First-principles data

We ran r²SCAN on Mg2P2Sr (P-3m1) (at 600 K) and found that its single-grain lattice thermal conductivity κl (a axis, 100 nm grain) is 2.9 W/m·K, its intragranular κ_lat along the b axis (grain size 100 nm) is 2.9 W/m·K and its lattice thermal conductivity κL of an individual 100 nm crystallite along the c axis is 1.9 W/m·K.